Computed values

When La₂Bi₂O₇ (lanthanum bismuth oxide) (Fd-3m) is calculated with r2SCAN meta-GGA, the unit cell volume is 1393 Å³, the number of formula units Z is 8 and the volume per atom is 15.83 Å³. We ran DFT (PBEsol) on intermetallic V₃Mo₄ (I4/mmm) and found that its unit cell volume is 199.1 Å³ and its number of atoms in the cell is 14. We ran r2SCAN meta-GGA on zirconium monosulfide (P4/nmm) and found that its unit cell volume is 71.86 Å³ and its number of atoms in the cell is 4. When thallium(I) sulfide (P-3) is calculated with r2SCAN+rVV10, the unit cell volume is 260.6 Å³, the number of formula units Z is 3 and the volume per atom is 28.96 Å³. When ilmenite-type zinc metatitanate (R-3) is calculated with PET-MAD-S 1.6 (machine-learned potential), the unit cell volume (hexagonal axes) is 308.8 Å³ and the number of atoms in the cell is 30. When Ga₂AlIn₃N₆ (gallium aluminum indium nitride) (P1) is calculated with MACE-MPA-0+D3(BJ) (machine-learned potential), the unit cell volume (12 atoms) is 157.9 Å³ and the volume per atom is 13.16 Å³. We ran MS0 on intermetallic Ti₃Nb₃Au₂ (R32) and found that its unit cell volume (hexagonal axes) is 404.5 Å³ and its number of formula units Z is 3. When orthorhombic tridymite (SiO2) (C2221) is calculated with PET-MAD-S 1.6+D3(BJ) (machine-learned potential), the unit cell volume is 346.6 Å³ and the number of formula units Z is 8.